We ran r2SCAN+SOC on HgZnPb2Bi4 [I-4] (remark: doubtful: it includes the strain energy of another functional's geometry) and found that its formation energy from the elements is 0.08 eV/atom.
When MoWSi4 [P4/nmm] (-1% biaxial strain in the (001) plane) is calculated with TM, the V/N is 13.1 Å^3/atom.
When BaAl2S4 [I422] is calculated with r2SCAN+rVV10, the ΔE(VB1–VB2) is 0.00 eV.
We ran r2SCAN on Zr2RuPdBi2 [I-42d] and found that its formation energy from the elements is -0.62 eV/atom.
When CaAgAu [Imm2] is calculated with r2SCAN, the real part of the dielectric constant at a wavelength of 633 nm is -11 and the Im(ε) at 633 nm is 19.
We ran r2SCAN on a (210)-oriented Ga3AlP4 surface [P-43m] and found that its γ_surf is 1.16 J m-2.
When Pd5Au4 [C2/m] is calculated with r2SCAN, the DOS at EF with SOC is 0.74 per eV per atom.
When FeCo6Ga [P-6m2] is calculated with r2SCAN, the bandwidth of hyperbolic dispersion is 0.00 eV and the average imaginary part of the interband relative permittivity (800–2500 nm) is 52.
We ran r2SCAN on Fe4Ni3Si [Immm] and found that its Vzz(Si) is -0.71 ×10²¹ V/m² and its electric field gradient asymmetry η at the silicon nucleus is 0.48.
We ran r2SCAN on K2Np3TiO12 [R-3m] and found that its V/N is 17.1 Å^3/atom.
When MgHfTi [Cmcm] is calculated with r2SCAN, the V/N is 20.6 Å^3/atom.
We ran r2SCAN+rVV10 on SnTeSe4 [P2/m] and found that its rigidity modulus is 16.0 GPa, its Young's modulus of elasticity is 40.6 GPa, its Poisson coefficient is 0.27, its mass density is 5.71 g/cm³, its hydrostatic bulk modulus is 24.3 GPa and its AU is 2.9.
We ran r2SCAN on SrCaZr2N4 [Imma] and found that its density of states within about 0.4 eV of the Fermi energy is 0.147 states/eV per atom.
When Li4Dy3HoTe8 [R-3m] is calculated with r2SCAN+rVV10, the in-plane (ab) electron effective mass is 0.36 m0 and the electron mass parallel to the c-axis is 0.49 m0.
We ran r2SCAN on Ba2FeNi2N2 [Cmce] and found that its average Bader charge of Ba is 1.26 e, its average Bader charge of Fe is 0.39 e, its average Bader charge of Ni is 0.03 e and its average Bader charge of N is -1.48 e.
When ScTiP2 [R-3m] (at 15 GPa) is calculated with r2SCAN, the V/N is 15.3 Å^3/atom.
We ran r2SCAN + spin-orbit coupling on Ag2AuAlF6 [C2/m] and found that its Seebeck coefficient at zero doping and 900 K with 1/τ(E) ∝ DOS(E) is -991 uV/K.
When Na2MnI2Br2 [Cmmm] is calculated with r2SCAN+U+rVV10, the magnitude of the Mn spin magnetic moment with spin-orbit coupling is 4.58 μB.
When La3IrPd2Sn3 [P-62m] is calculated with r2SCAN, the lattice constant a is 7.668 angstrom, the unit-cell parameter c is 4.194 angstrom, the mass density is 9.158 g/cm³, the mean nearest-neighbour (NN) spacing is 2.948 angstrom and the shortest interatomic distance d_min is 2.811 angstrom.
We ran r2SCAN on antiperovskite Rb3AuO [Pm-3m] and found that its bulk modulus B is 18 GPa.
We ran r2SCAN+rVV10 on ZrO2(001) [P4_2/nmc] on top of GaAs(100) [F-43m] and found that its work of separation per unit area is 0.48 J m-2, its shortest nearest-neighbour distance across the interface is 1.97 angstrom and its dipole-induced potential shift at the interface is -0.48 eV.
When NbGe2(0001) [P6_222]/SiO2(101) [I-42d] is calculated with r2SCAN+rVV10 with HSE06 band edges (remark: this method failed a lab check: a barrier's change between two metals on one substrate), the n-type SBH is 4.01 eV and the p-type SBH is 3.81 eV.
When KErTe2 [R-3m] is calculated with r2SCAN, the mass density is 5.47 g/cm³ and the energy relative to competing phases is -149 meV atom⁻¹.
When CaNi2Pd [R-3m] is calculated with r2SCAN + spin-orbit coupling, the magnetization due to electron spin is 0.19 T.
We ran r2SCAN on La12InSi5 [Immm] and found that its Vzz(In) is 5.99 ×10²¹ V/m², its electric field gradient asymmetry η at the indium nucleus is 0.92, its magnitude of CQ(In) is 112 MHz and its highest In NQR frequency is 17.3 MHz.
When ScGa7 [Fm-3m] is calculated with r2SCAN, the Sc 3d projected DOS at the Fermi level (states/eV per Sc atom) is 0.84, the Ga 4s projected DOS at the Fermi level (states/eV per Ga atom) is 0.14 and the Ga 4p projected DOS at the Fermi level (states/eV per Ga atom) is 0.33.
When Mg3Cr4(PO4)6 [P-1] is calculated with r2SCAN+U, the rigidity modulus is 75.7 GPa, the Young's modulus of elasticity is 192 GPa, the Poisson coefficient is 0.27, the mass density is 3.54 g/cm³, the hydrostatic bulk modulus is 135 GPa and the AU is 0.51.
We ran r2SCAN on CuP2 [C2/c] and found that its average Bader volume per Cu atom is 12.8 Å3 and its average Bader volume per P atom is 17.5 Å3.
When C7H3N2NaO6 [P3_121] is calculated with r2SCAN and r2SCAN+rVV10, the optical permittivity ε_opt is 2.80, the ionic dielectric constant is 1.13, the n is 1.67, the n_max − n_min is 0.028, the below-bandgap Fresnel reflectance is 0.063 and the optical polarizability is 18.3 Å³ per formula unit.
We ran HSE06 + spin-orbit coupling on electrons in HfZrS6 [Pm] and found that its peak τ-scaled power factor σS²/τ at 300 K is 7.9 ×10¹⁰ W/(m K² s), its peak τ-scaled power factor σS²/τ at 600 K is 16 ×10¹⁰ W/(m K² s) and its peak τ-scaled power factor σS²/τ at 900 K is 24 ×10¹⁰ W/(m K² s).
We ran r2SCAN+U on MnPdTeO6 [P-31c] (T/K = 300) and found that its median group velocity of heat-carrying phonons along the direction of highest thermal conductivity is 2.6 km s⁻¹ and its median τph (heat carriers, highest-κ direction) is 15 ps.
When Mn6Co5Ni [Immm] is calculated with BEEF-vdW (remark: doubtful: it includes the strain energy of another functional's geometry), the formation energy from the elements is -0.06 eV/atom.